Computed values

Compound; Symmetry; Functional; Conventional cell volume (Z = 2) [Å³]; Volume per atom [Å³]
BiInTa2O8; P-1; r2SCAN+rVV10; 302.6; 12.61